## Mg2In2SeS4 [P-3m1]
r2SCAN+rVV10 results
linear pressure coefficient of E_g: 52.5 meV/GPa
calculated bandgap volume deformation potential α_V: -2.15 eV
calculated rate of change of the minimum vertical gap with the natural logarithm of volume: -2.15 eV
bulk modulus (K): 40.9 GPa